* Fe2OCl4 in Cmc21: PBE+U density 2.19 g/cm³
* RbSrBi in Pnma: HSE06 calculated band gap 1.3 eV
* RbTlTeO3 in P21/c: r2SCAN+rVV10 shear modulus 7.9 GPa, Young's modulus 21 GPa
* NbHfCN in P4/mmm: PET-OMat-S (machine-learned potential) lowest optical phonon at the zone centre (negative if imaginary) 158.4 cm⁻¹